{"compound": "Fe2AuAl", "space_group": "P4mm", "method": "HSE", "calculated band gap [eV]": 0.00}
{"compound": "Rb2WF8", "space_group": "Imm2", "method": "r²SCAN", "electron density of states mass [m_e]": 16, "effective density of conduction states at 300 K [per cm³]": 1.5e+21, "distance to the next conduction band [eV]": 2.08, "hole mass [m_e]": 45, "hole density of states mass [m_e]": 18, "effective density of valence states at 300 K [per cm³]": 2e+21}
{"compound": "zinc metaborate", "space_group": "C2/c", "method": "HISS", "mean electron effective mass [electron masses]": 0.61}
{"compound": "FeSbS", "space_group": "P21/c", "method": "r²SCAN", "electrons per atom (filled shells, S 3p)": 4.4, "band centre from the valence band top (filled shells, S 3p) [eV]": -4.69}
{"compound": "Nb2Ni2Pd", "space_group": "P4/mbm", "method": "r²SCAN", "quadrupole coupling size (Ni) [MHz]": 16.0, "highest NQR line (Ni) [MHz]": 8.19, "field gradient Vzz (Pd) [×10²¹ V/m²]": 5.33, "field gradient's asymmetry (Pd)": 0.00, "quadrupole coupling size (Pd) [MHz]": 85.0, "highest NQR line (Pd) [MHz]": 25.5}
{"compound": "Ba2Ga7Si", "space_group": "P-4m2", "method": "r²SCAN", "resistivity times mean free path along worst axis [×10⁻¹⁶ Ω m²]": 105}
{"compound": "KDyS2", "space_group": "R-3m", "system": "Dy vacancy", "method": "r2SCAN+rVV10 with HSE06 band edges", "remark": "further charges may be stable", "unpaired electrons outside 4f shells (charge +3)": 0.00, "unpaired electrons outside 4f shells (charge +1)": 0.00, "unpaired electrons outside 4f shells (charge -2)": 1, "unpaired electrons outside 4f shells (charge -3)": 0.00}
{"compound": "Sr5As2OS", "space_group": "P4/mmm", "method": "r2SCAN+rVV10", "mean electron effective mass [electron masses]": 0.35}
{"compound": "Ti4Nb4Rh", "space_group": "I4/mmm", "method": "r²SCAN", "plasma frequency [eV]": 3.77, "rms Fermi velocity [×10⁵ m/s]": 2.51, "resistivity times mean free path [×10⁻¹⁶ Ω m²]": 9.40, "lowest plasma frequency [eV]": 2.92, "highest plasma frequency [eV]": 5.05, "resistivity times mean free path along best axis [×10⁻¹⁶ Ω m²]": 5.41}
{"compound": "Cs2CoO3", "space_group": "Cmce", "method": "r2SCAN+U", "mean Bader basin volume (Cs) [Å³]": 34.6, "mean Bader basin volume (Co) [Å³]": 9.2, "mean Bader basin volume (O) [Å³]": 17.2}
{"compound": "LuAu2", "space_group": "P6/mmm", "system": "+2.4% uniaxial strain parallel to [0001]", "method": "r²SCAN", "remark": "doubtful", "energy relative to the unstrained cell [meV/atom]": 3.936}
{"compound": "TiNbPd4", "space_group": "Pmmm", "method": "r²SCAN", "colour CIELAB (L*)": 76, "colour CIELAB (a*)": 1, "colour CIELAB (b*)": -2, "colour CIELAB (C*)": 2}
{"compound": "NaFeTiTe3", "space_group": "P-1", "method": "r²SCAN", "mean field temperature [K]": 1020}
{"compound": "SrCaHf2O6", "space_group": "Pmc21", "method": "r²SCAN", "nearest neighbours (Hf–O) [Å]": 2.07, "nearest neighbours (Ca–O) [Å]": 2.36, "nearest neighbours (Sr–O) [Å]": 2.48}
{"compound": "YV2O5", "space_group": "P21/c", "method": "r2SCAN+U", "volume [Å³ per atom]": 11.4}
{"compound": "AgHg2AlS4", "space_group": "I-42m", "method": "r²SCAN", "rms displacement at 298 K (S, c) [Å]": 0.129, "rms displacement at 298 K (S, perpendicular to c) [Å]": 0.128}
{"compound": "Sn6P2TeSe3", "space_group": "C2/m", "method": "HSE", "calculated band gap [eV]": 0.00}
{"compound": "TaNb2VN4", "space_group": "Pmm2", "system": "biaxially strained by +3% in the (001) plane, cell otherwise fixed", "method": "r2SCAN+rVV10", "energy relative to the unstrained cell [meV/atom]": 46.81, "mean in-plane stress, positive in tension [GPa]": 22.71}
{"compound": "SrLaPt2P2", "space_group": "P63/mmc", "method": "r²SCAN", "lattice constant a [Å]": 4.171, "lattice constant c [Å]": 17.20}
{"compound": "Cs4MgCl6", "space_group": "R-3c", "method": "r2SCAN+rVV10", "electrons per atom (filled shells, Cs 5p)": 6.0, "band centre from the valence band top (filled shells, Cs 5p) [eV]": -5.93, "electrons per atom (filled shells, Cl 3p)": 5.8, "band centre from the valence band top (filled shells, Cl 3p) [eV]": -0.70}
{"compound": "NbRuPt2", "space_group": "P4/mmm", "method": "r²SCAN", "interband ε2 (0.5 eV)": 26, "interband ε2 (0.75 eV)": 39, "interband ε2 (1 eV)": 45, "interband ε2 (1.25 eV)": 38, "interband ε2 (1.5 eV)": 47, "interband ε2 (2 eV)": 46}
{"compound": "SrCaCuO3", "space_group": "C2/m", "system": "at 300 K", "method": "r²SCAN", "median free path (heat carriers) [nm]": 27, "median speed (heat carriers) [km/s]": 3.4, "median lifetime (heat carriers) [ps]": 7.5}
{"compound": "Tl2OsCl6", "space_group": "I4/mmm", "method": "r2SCAN+rVV10", "sizes of spin moments (with spin-orbit coupling, Os) [μB]": 1.01}
{"compound": "Hf3GeC", "space_group": "Cmcm", "method": "r²SCAN", "lowest optical phonon at the zone centre (negative if imaginary) [cm⁻¹]": 93.70}